{"compound": "AlPt5", "space_group": "Cmmm", "method": "HSE06", "volume of the conventional unit cell (12 atoms) [Å³]": 177.6}
{"compound": "NaCu4O9P2Cl", "space_group": "P2_1/c", "method": "r²SCAN+rVV10", "volume of the conventional unit cell (68 atoms) [Å³]": 828.2}
{"compound": "Sn2ZrS4Se2", "space_group": "C2/m", "method": "r²SCAN+rVV10", "volume of the conventional unit cell [Å³]": 437.3, "number of atoms in the cell": 18}
{"compound": "Al6Ni11Y2", "space_group": "R-3m", "method": "r²SCAN", "volume of the conventional unit cell (hexagonal axes, Z = 3) [Å³]": 759.8, "volume per atom [Å³]": 13.33}
{"compound": "YCd4O10B3", "space_group": "Cm", "method": "LAK", "volume of the conventional unit cell (36 atoms) [Å³]": 441.7}
{"compound": "SbAs5S3Se6", "space_group": "Cm", "method": "PET-OMAD-S+D3(BJ) (machine-learned potential)", "volume of the conventional unit cell [Å³]": 628.5, "number of formula units Z": 2, "volume per atom [Å³]": 20.95}
{"compound": "Bi2Ag2Ba", "space_group": "P4/nmm", "method": "r²SCAN", "volume of the conventional unit cell (10 atoms) [Å³]": 294.4}
{"compound": "NiMn3N", "space_group": "P-4m2", "method": "r²SCAN", "volume of the conventional unit cell (Z = 1) [Å³]": 58.43}
{"compound": "HfNaCsS3", "space_group": "Cmcm", "method": "r²SCAN+rVV10", "volume of the conventional unit cell [Å³]": 673.2, "number of formula units Z": 4}
{"compound": "SnGa2ZnRu4", "space_group": "P4/mmm", "method": "r²SCAN+rVV10", "volume of the conventional unit cell (8 atoms) [Å³]": 112.6, "volume per atom [Å³]": 14.07}
{"compound": "NiGeO3", "space_group": "Pbca", "method": "r²SCAN+U", "volume of the conventional unit cell (80 atoms) [Å³]": 889.6}
{"compound": "Zn3HgTe3S", "space_group": "Cm", "method": "PET-OMAD-S (machine-learned potential)", "volume of the conventional unit cell [Å³]": 434.9, "number of formula units Z": 2}
{"compound": "alpha-NiMoO4", "space_group": "C2/m", "method": "PBEsol", "volume of the conventional unit cell [Å³]": 570.2, "number of formula units Z": 8, "volume per atom [Å³]": 11.88}
{"compound": "TaTlCsSI5", "space_group": "Imm2", "method": "MACE-MPA-0 (machine-learned potential)", "remark": "doubtful: it relaxed to a cell whose proportions differ from the given one's by over 8%", "volume of the conventional unit cell [Å³]": 870.9, "number of atoms in the cell": 18, "volume per atom [Å³]": 48.38}
{"compound": "HgCu3Au4", "space_group": "I4/mmm", "method": "HSE06", "volume of the conventional unit cell [Å³]": 255.2, "number of atoms in the cell": 16}
{"compound": "Al2Ga4ZnMgCa2", "space_group": "C222", "method": "r²SCAN", "volume of the conventional unit cell [Å³]": 399.4, "number of formula units Z": 2}
{"compound": "Au4HfSc", "space_group": "C2/m", "method": "PET-OMat-S (machine-learned potential)", "volume of the conventional unit cell [Å³]": 223.9, "number of formula units Z": 2}
{"compound": "RhAsTe", "space_group": "P2_13", "method": "PBEsol", "volume of the conventional unit cell (12 atoms) [Å³]": 232.7, "volume per atom [Å³]": 19.39}
{"compound": "Ti3MoC4", "space_group": "R-3m", "method": "BEEF-vdW", "volume of the conventional unit cell (hexagonal axes, 24 atoms) [Å³]": 245.3}
{"compound": "Au2PdRhSr8", "space_group": "P2/m", "method": "r²SCAN", "volume of the conventional unit cell (Z = 1) [Å³]": 473.0}
{"compound": "Rb2KInF6", "space_group": "Fm-3m", "method": "r²SCAN", "volume of the conventional unit cell [Å³]": 758.8, "number of formula units Z": 4, "volume per atom [Å³]": 18.97}
{"compound": "AlAgO2", "space_group": "R-3m", "method": "PET-OMAD-S (machine-learned potential)", "volume of the conventional unit cell (hexagonal axes, 12 atoms) [Å³]": 124.6}
{"compound": "ZnCd3MgTe5", "space_group": "Cm", "method": "r²SCAN", "volume of the conventional unit cell (20 atoms) [Å³]": 670.0}
{"compound": "W5Ta4", "space_group": "P-3m1", "method": "WC", "volume of the conventional unit cell (9 atoms) [Å³]": 148.5, "volume per atom [Å³]": 16.50}
{"compound": "Th3Sn", "space_group": "Pm-3m", "method": "r²SCAN", "volume of the conventional unit cell (Z = 1) [Å³]": 120.6}
{"compound": "La6Sb2AsSe3", "space_group": "C2/m", "method": "r²SCAN+rVV10", "volume of the conventional unit cell [Å³]": 733.2, "number of formula units Z": 2}
{"compound": "ordered Hf0.5Zr0.5N", "space_group": "P-6m2", "method": "LDA", "volume of the conventional unit cell (4 atoms) [Å³]": 45.41}
{"compound": "GaBa8N2", "space_group": "C2/m", "method": "r²SCAN+rVV10", "volume of the conventional unit cell [Å³]": 1133, "number of atoms in the cell": 22}
{"compound": "B2 MoW", "space_group": "Pm-3m", "method": "MACE-MPA-0 (machine-learned potential)", "volume of the conventional unit cell [Å³]": 31.68, "number of formula units Z": 1}
{"compound": "Fe4CrV3Ta4", "space_group": "P2/m", "method": "PET-OMat-S (machine-learned potential)", "volume of the conventional unit cell [Å³]": 165.1, "number of formula units Z": 1}
{"compound": "wurtzite MgTe", "method": "WC", "volume of the conventional unit cell (4 atoms) [Å³]": 133.4}
{"compound": "K3NaSe2", "space_group": "P-4m2", "method": "SevenNet-0 (machine-learned potential)", "volume of the conventional unit cell [Å³]": 215.9, "number of formula units Z": 1}